DFT results

Within r2SCAN with HSE06 band edges, Al substituting for Ti (AlTi) in Ruddlesden-Popper strontium orthotitanate (remark: further charges may be stable) is found to have an acceptor ionization energy (0/-) of 0.86 eV and a trap depth Ec − Et (0/-) of 2.66 eV.
Within DD-RSH-CAM, interstitial H in Mg3CdTe4 [P-4m2] is found to have a trap level Et − Ev (+/-) of 1.71 eV and a trap depth Ec − Et (+/-) of 1.69 eV.
Ti substituting for Ta (TiTa) in silver tantalate [R-3c, rhombohedral] was studied in r2SCAN with HSE06 band edges (remark: further charges may be stable), where its trap level Et − Ev (-/2-) equals 3.28 eV and its trap depth Ec − Et (-/2-) equals 0.10 eV.
Hg vacancy in HgZnSe2 [Pna21] was studied in DFT-HSE06 (remark: further charges may be stable), where its trap level Et − Ev (2+/0) equals 0.33 eV, its trap depth Ec − Et (2+/0) equals 0.74 eV, its trap level Et − Ev (0/2-) equals 0.49 eV and its trap depth Ec − Et (0/2-) equals 0.58 eV.
A H interstitial defect (H_i) in Lu2WO6 [P212121, orthorhombic] was studied in DD-RSH-CAM, where its trap level Et − Ev (+/0) equals 4.43 eV, its donor ionization energy (+/0) equals 1.72 eV, its acceptor ionization energy (0/-) equals 5.92 eV and its trap depth Ec − Et (0/-) equals 0.23 eV.
A N interstitial defect (N_i) in melt-quenched amorphous Zr18.18Al18.18O63.64 (mean value for the sites sampled) was studied in DFT-HSE06 (remark: this method failed its lab check; a learned potential made the glass), where its trap level Et − Ev (+/0) equals 2.33 eV, its donor ionization energy (+/0) equals 2.94 eV, its acceptor ionization energy (0/-) equals 2.55 eV, its trap depth Ec − Et (0/-) equals 2.72 eV, its trap level Et − Ev (-/2-) equals 3.49 eV and its trap depth Ec − Et (-/2-) equals 1.78 eV.
Sb on Te's site in Ba4Nb2TeO12 [R3m] was studied in r2SCAN with HSE06 band edges, where its acceptor ionization energy (0/-) equals 1.16 eV and its trap depth Ec − Et (0/-) equals 3.27 eV.
The Al-B pair (AlSi–BSi) in β-silicon nitride was studied in PBE0 (remark: the host may rearrange around Al_Si–B_Si(+1)), where its trap level Et − Ev (+/0) equals 0.57 eV.
A Sn-on-Ba antisite (SnBa) in Ba4Sn3O10 [I4/mmm, tetragonal] (Wyckoff position 4e at (0, 0, 0.3)) was studied in DD-RSH-CAM (remark: further charges may be stable), where its trap level Et − Ev (2+/0) equals 2.93 eV and its trap depth Ec − Et (2+/0) equals 1.48 eV.
Within DFT-HSE06, O substituting for N (ON) in beta-germanium(IV) nitride (2c site (1/3, 2/3, 0.25)) is found to have a trap level Et − Ev (+/-) of 3.05 eV and a trap depth Ec − Et (+/-) of 0.65 eV.
O substituting for As (OAs) in chalcopyrite cadmium tin arsenide was studied in r2SCAN+rVV10 with HSE06 band edges, where its trap level Et − Ev (+/0) equals 0.27 eV and its donor ionization energy (+/0) equals 0.00 eV.
A H interstitial defect (H_i) in CaCuSF [P4/nmm, tetragonal] was studied in r2SCAN with HSE06 band edges, where its trap level Et − Ev (+/0) equals 1.21 eV, its donor ionization energy (+/0) equals 1.69 eV, its acceptor ionization energy (0/-) equals 1.57 eV and its trap depth Ec − Et (0/-) equals 1.32 eV.